Computed values

| Crystal | Space group | Case | Method | Tensile surface stress averaged over directions [N/m] |
|---|---|---|---|---|
| (2 0 -1) V3Te4 surface | C2/m, monoclinic | Te-terminated, with VTe beneath | r2SCAN meta-GGA | 0.9 |
| NaFe(SO4)F·2H2O | P21/m | (001) surface, ending in O over O and 2 H | r2SCAN+U | 0.1 |
| (0 0 1) RuCu2O5 surface | C2/m, monoclinic | O-terminated, with Ru beneath | r2SCAN meta-GGA | -0.8 |
| La4N2Se2S | C2/m | (001) surface, ending in Se over La | r2SCAN meta-GGA | -1.5 |
| (0 0 1) ZrAg2F6 surface | P42/mnm, tetragonal | Ag-terminated, with 2 F beneath | r2SCAN meta-GGA | 0.1 |
| (0 0 1) Cr2Yb2C3 surface | C2/m, monoclinic | Yb-terminated, with C beneath | r2SCAN meta-GGA | 0.6 |
| Hf4AlSi4 | C2/m | (001) surface, ending in half a plane of Al over HfSi | r2SCAN meta-GGA | 1.7 |
| (10-11) Cu2BaSi surface | R-3m, rhombohedral | terminated by half a layer of Si, with Cu beneath | r2SCAN meta-GGA | 0.3 |
| (1 1 0) SnMnCo2 surface | Fm-3m, cubic | SnMnCo2-terminated, with SnMnCo2 beneath | r2SCAN meta-GGA | 0.7 |
| (0 0 1) Sc3P surface | Pnma, orthorhombic | P-terminated, with 3 Sc beneath | r2SCAN meta-GGA | -0.7 |
| (01-12) IrCa3O6 surface | R-3, rhombohedral | CaO2-terminated, with Ca beneath | r2SCAN meta-GGA | -0.5 |
| (0 1 0) CrMnY2O6 surface | P21/c, monoclinic | terminated by 2 O, with Y, pattern: 1 of 2 that end so beneath | r2SCAN+U | 0.0 |